Calculated properties

Formula, Space group, Case, Theory, Remark, Result, measured
triclinic C8H12S4, P-1, at 1 gigapascals, rVV10, -, cell volume per atom 10 Å^3/atom, -
Ca2Ni3Sn, R-3m, -, DFT (PBEsol), -, lowest optical-branch frequency at the BZ center (negative for an imaginary mode) 53.56 cm-1; ab-plane electron-phonon resistivity at room temperature 34.64 μΩ-cm; 300 K lattice-scattering resistivity along c 14.13 μΩ-cm; electron-phonon coupling parameter 0.316; electronic mean free path ℓ at room temperature 6.076 nm, -
Ba2Y(CO3)2F3, Pbcn, -, r2SCAN meta-GGA, -, stiffness matrix element C11 117 GPa; stiffness matrix element C12 55.3 GPa; stiffness matrix element C13 57.2 GPa; stiffness matrix element C22 88.5 GPa; stiffness matrix element C23 63.2 GPa; stiffness matrix element C33 130 GPa, -
orthorhombic ordered NbAs0.5P0.5, Imm2, -, DFT (PBEsol), -, lowest optical-branch frequency at the BZ center (negative for an imaginary mode) 159.7 cm-1, -
hexagonal Hf2ZrB6, P6/mmm, -, r2SCAN meta-GGA, -, mean Hf Bader volume 11.5 Å³; mean Zr Bader volume 11.9 Å³; mean B Bader volume 9.2 Å³, -
"glassy silicon germanium boron lanthanum oxide (Ge/(Si+Ge+B+La) = 0.15, B/(Si+Ge+B+La) = 0.11, La/(Si+Ge+B+La) = 0.09)", -, -, r2SCAN+rVV10, a learned potential made the glass, glass-limit thermal conductivity at room temperature from Cahill's formula 0.87 W m-1 K-1; high-T Cahill-Watson-Pohl minimum thermal conductivity 0.96 W m-1 K-1; longitudinal sound speed c_L 4.85 km/s; shear-wave velocity V_S 2.78 km/s, -
bilayer Nb4Co2PdSe12, -, -, r2SCAN+rVV10, -, out-of-plane interlayer stiffness 66.8 GPa/nm; shear-mode force constant per unit area 17.5 GPa/nm; interlayer gap d_gap (nucleus to nucleus) 1.33 Å, -
triclinic Cd2P2O7, P-1, "neutral Li interstitial, 44-atom supercell", r2SCAN meta-GGA, -, largest atomic shift in the host crystal 0.231 Å, -
helvite (Be3Mn4Si3O12S), -, -, r2SCAN+U and HSE06, -, "maximum thickness-shear-mode (TSM) coupling coefficient k² 0.9 %; highest transverse thin-film piezoelectric coefficient e_31,f 0.19 C/m2; highest piezoelectric harvester figure of merit 0.61 GPa", -
tetragonal V3Ta5, P4/mmm, "+2% (001) biaxial strain, out-of-plane dimension fixed", PET-OMat-S (machine-learned potential), -, strain-induced change in total energy 14.77 meV/atom; average in-plane stress (tensile positive) 6.916 GPa, -
orthorhombic Au14InGe, Amm2, -, r2SCAN meta-GGA, -, mean Au Bader volume 18.1 Å³; mean In Bader volume 15.3 Å³; mean Ge Bader volume 15.8 Å³, -
tetragonal BaBiO2I, I4mm, sheared by +2.25% between the [100] and [001] axes, r2SCAN-L, -, strain-induced change in total energy 0.499 meV/atom; shear stress τ 0.303 GPa, -
trigonal Cs2IrAgH6, P-3m1, -, HSE06 hybrid DFT, -, calculated E_gap 4.3 eV, -
tetragonal VPd7, I4/mmm, -, PET-OMAD-S (machine-learned potential), without LO-TO splitting, top zone-centre optical mode 238 cm-1, -
trigonal CsRbPuBr6, P-31c, -, r2SCAN+rVV10 shifted to the HSE06 gap, -, calculated absorption threshold measured from the band-gap energy 0.31 eV; direct absorption onset at α = 10 μm⁻¹ 3.11 eV; 589 nm absorption coefficient due to k-conserving transitions 0.00 per μm; η_max of an ideal 0.5 μm thick solar cell (direct transitions only) 12.3 %, -
Y2CoTiO6, P21/c, -, r2SCAN+U, -, electron DOS effective mass 3.1 m0; conduction-band effective DOS at room temperature 1.4e+20 cm^-3; spacing of the two lowest conduction bands in the spin channel of the CBM 0.04 eV; m_h 5.9 m0; density of states effective mass of holes 9.9 m0; valence-band effective DOS at room temperature 7.9e+20 cm^-3, -
CuNiCoSnS4, Pc, -, r2SCAN+rVV10, -, ρ 4.71 g cm⁻³; signed distance to the hull of all other phases (positive above) 88 meV/atom; cohesive energy (E_coh) 4.14 eV atom⁻¹, -
NiMn2Cl6, C2/m, -, r2SCAN+U+rVV10, -, mean Ni Bader volume 10.3 Å³; mean Mn Bader volume 11.1 Å³; mean Cl Bader volume 27.4 Å³, -
cubic Mg3Mo2Al18(111) slab, Fd-3m, "terminated by 3 Al over 3 Al and Mg and, on the other side, terminated by 6 Al over 3 Al", r2SCAN meta-GGA, -, average surface energy 1.11 J/m^2; mean direction-averaged surface stress (tensile positive) 1.7 N/m, -
tetragonal ordered Hg0.25Mg0.75O, P-4m2, -, optB88-vdW, -, average electron effective mass 0.27 m0, -
orthorhombic ordered InAs0.4Sb0.6, Imm2, "biaxial ε_∥ = -1.5%, (001) plane", DFT-LDA, -, calculated E_gap 0.0 eV, "unstrained InAs0.4Sb0.6 (alloy, F-43m): optical gap 0.1 eV (298 K, approximate composition of gap minimum; may be raised by Moss-Burstein shift, optical absorption)"
monoclinic NaPb2SbBr8, P2/m, -, r2SCAN shifted to the HSE06 gap+SOC, -, static index of refraction (electronic only) 2.28; electronic contribution to the dielectric constant 5.19; real part of the complex refractive index at 589 nm 2.52; long-wavelength birefringence 0.033; 589 nm birefringence 0.101; direct absorption onset at α = 1 μm⁻¹ 2.68 eV, -
orthorhombic ordered Ba0.5Sr0.5Sn, Amm2, -, r2SCAN meta-GGA, -, E_form -0.8 eV atom⁻¹, -
monoclinic Mn5FeAs4, C2/m, -, r2SCAN meta-GGA, -, E_form -0.4 eV atom⁻¹, -